crystal & symmetry & case & method & remark & result \\
\hline
SnxZr1−xO2 (x = 0.738) & #136 & random solid solution & HSE06 & - & theoretical Eg^SOC 3.64 eV; theoretical band gap bowing parameter -0.92 eV \\
Cs5Cd4As2Te2I3 & #123 & - & HSE06 & - & theoretical electronic band gap 2.12 eV \\
GeSc2Te4 & I-4 & on the lattice of GeIn2Te4 & M06-2X & - & theoretical minimum direct band gap 3.254 eV \\
C10H17N3O6 & #2 & - & r2SCAN+rVV10 shifted to the HSE06 gap & - & theoretical E_onset − Eg 0.09 eV; photovoltaic efficiency limit of a 0.5 μm film from direct optical transitions 19.9 % \\
MgSb2O4 & #135 & hydrogen interstitial, at the defect's most favorable μ limit & r2SCAN with HSE06 band edges & - & midgap formation energy 0.74 eV \\
LaZrNi2 & #38 & - & PBEsol & - & V/N 18.7 Å³/atom \\
MgMo2O4 & #227 & (100) facet & r2SCAN+U & - & surface ionization potential (IP) 4.00 eV \\
Cmcm VB(010)/Fm-3m CaF2(110) junction, lattice match 3 & - & - & r2SCAN+rVV10 & this method failed a lab check: work of separation & W_sep 1.09 J/m2 \\